Formula, Symmetry, System, Method, Remark, Result, lab value
SrGaTaO5, "C2/c, monoclinic", Fe substitutional on Ta, r2SCAN with HSE06 band edges, -, (0/+1) donor level above the valence band 0.92 eV; (0/+1) donor level below the conduction band 4.31 eV; (-1/0) acceptor level above the valence band 2.15 eV; (-1/0) acceptor level below the conduction band 3.07 eV; (-2/-1) double acceptor level above the valence band 2.44 eV; (-2/-1) double acceptor level below the conduction band 2.79 eV, -
V2O5, "P-1, triclinic", -, r2SCAN, -, calculated band gap 2.3 eV, V2O5 (Pmmn): band gap = 2.1 eV
C16H19NO3S, "P1, triclinic", -, r2SCAN+rVV10 shifted to the HSE06 gap, -, refractive index along a* (λ = 589 nm) 1.59; RI at 589 nm (33° from the c axis) 1.85; refractive index for 589 nm light polarised at an angle of 24° to the b-axis 1.93, -
α-quartz SiO2, -, defect pair of a Sn substitutional on Si and a Mg substitutional on Si, HSE06, the host may rearrange around Mg_Si–Sn_Si(+2), metastable (+1/+2) double donor level above the valence band 0.38 eV; metastable (+1/+2) double donor level below the conduction band 7.40 eV, -